{"compound": "Ag3InAl2Se6", "space_group": "I-4", "system": "Pb substituting for Al (site 3 of 3), 1 in 4", "method": "OFR2", "remark": "doubtful: it includes the strain energy of another functional's geometry", "substitution energy [eV]": 2.01}
{"compound": "Ca₂Pt₄GaSi₃", "space_group": "#21", "system": "indium incorporated on the silicon sublattice (In_Si) (5-fold site), 1 in every 9 substituted", "method": "rev-vdW-DF2", "remark": "doubtful: it includes the strain energy of another functional's geometry", "substitution energy [eV]": 0.76}
{"compound": "bismuth oxytelluride", "space_group": "#139", "system": "chlorine incorporated on the oxygen sublattice (Cl_O), 1 in every 10 substituted", "method": "r2SCAN+D3(BJ)", "substitution energy [eV]": 2.40}
{"compound": "AlNbCN", "space_group": "P3m1", "system": "Cl substituting for C, 1 in 9", "method": "DFT-r2SCAN", "substitution energy [eV]": -0.39}
{"compound": "ScNi₅Al₄", "space_group": "#123", "system": "manganese incorporated on the nickel sublattice (Mn_Ni) (14-fold site), 1 in every 20 substituted", "method": "DFT-r2SCAN", "substitution energy [eV]": 1.21}
{"compound": "SrLaAuIn", "space_group": "#216", "system": "calcium incorporated on the lanthanum sublattice (Ca_La), 1 in every 8 substituted", "method": "DFT-HSE06", "substitution energy [eV]": 0.44}
{"compound": "Sn3Ge5Si4", "space_group": "Cm", "system": "In substituting for Sn (next to 3 Ge and 1 Sn), 1 in 9", "method": "DFT-r2SCAN", "remark": "doubtful", "substitution energy [eV]": 0.23}
{"compound": "AgAlSe2", "space_group": "P42/m", "system": "Si substituting for Al, 1 in 8", "method": "BLYP", "remark": "doubtful: it includes the strain energy of another functional's geometry", "substitution energy [eV]": 2.99}
{"compound": "ringwoodite (magnesium orthosilicate)", "system": "zinc incorporated on the silicon sublattice (Zn_Si), 1 in every 8 substituted", "method": "mBEEF", "remark": "doubtful: it includes the strain energy of another functional's geometry", "substitution energy [eV]": 9.02}
{"compound": "CsSiP2O7F", "space_group": "P21", "system": "Sn substituting for P (site 2 of 2), 1 in 8", "method": "DFT-PBEsol", "substitution energy [eV]": 6.36}
{"compound": "Pd2InSb", "space_group": "P-6m2", "system": "Bi substituting for Sb, 1 in 8", "method": "DFT (LDA)", "remark": "doubtful: it includes the strain energy of another functional's geometry", "substitution energy [eV]": 0.38}
{"compound": "Ge₃Si", "space_group": "#26", "system": "arsenic incorporated on the germanium sublattice (As_Ge) (site 3 of 3), 1 in every 24 substituted", "method": "MS2", "remark": "doubtful: it includes the strain energy of another functional's geometry", "substitution energy [eV]": 0.57}
{"compound": "Sc₄Te₄Se", "space_group": "#12", "system": "bromine incorporated on the tellurium sublattice (Br_Te) (5-fold site), 1 in every 12 substituted", "method": "DFT-r2SCAN", "substitution energy [eV]": -0.04}
{"compound": "In₂S₂Te", "space_group": "#109", "system": "phosphorus incorporated on the sulfur sublattice (P_S), 1 in every 12 substituted", "method": "DFT-r2SCAN", "substitution energy [eV]": 2.30}
{"compound": "Y₄SiGeTe₂", "space_group": "#10", "system": "bismuth incorporated on the tellurium sublattice (Bi_Te) (site 1 of 2), 1 in every 8 substituted", "method": "DFT-HSE06", "substitution energy [eV]": 1.91}
{"compound": "CaGa₄O₇", "space_group": "#15", "system": "zinc incorporated on the gallium sublattice (Zn_Ga) (site 2 of 2), 1 in every 8 substituted", "method": "MACE-MPA-0 (machine-learned potential)", "substitution energy [eV]": 2.42}
{"compound": "AuAg₂", "space_group": "#139", "system": "palladium incorporated on the silver sublattice (Pd_Ag), 1 in every 18 substituted", "method": "DFT (LDA)", "remark": "doubtful: it includes the strain energy of another functional's geometry", "substitution energy [eV]": -0.33}
{"compound": "Pt₉CuZn₂", "space_group": "#123", "system": "magnesium incorporated on the zinc sublattice (Mg_Zn), 1 in every 8 substituted", "method": "DFT-HSE06", "substitution energy [eV]": -1.02}
{"compound": "TaMoN", "space_group": "P4/nmm", "system": "Cd substituting for Ta, 1 in 8", "method": "r2SCAN+SOC", "substitution energy [eV]": 3.53}
{"compound": "chalcopyrite cadmium silicon arsenide", "system": "gallium incorporated on the cadmium sublattice (Ga_Cd), 1 in every 10 substituted", "method": "DFT-r2SCAN", "substitution energy [eV]": 0.92}
{"compound": "Cu3N", "space_group": "Pm-3m", "system": "Hf substituting for Cu, 1 in 24", "method": "r2SCAN+rVV10", "remark": "doubtful", "substitution energy [eV]": -0.19}
{"compound": "Ba₂SrTaO₆", "space_group": "#14", "system": "potassium incorporated on the strontium sublattice (K_Sr), 1 in every 4 substituted", "method": "DFT-r2SCAN", "substitution energy [eV]": 5.25}
{"compound": "lithium niobate-type magnesium titanate", "system": "iridium incorporated on the magnesium sublattice (Ir_Mg), 1 in every 8 substituted", "method": "DFT (LDA)", "remark": "doubtful: it includes the strain energy of another functional's geometry", "substitution energy [eV]": 6.84}
{"compound": "Rh3GeBi2", "space_group": "Cm", "system": "Pb substituting for Bi, 1 in 12", "method": "AM05", "remark": "doubtful: it includes the strain energy of another functional's geometry", "substitution energy [eV]": 0.24}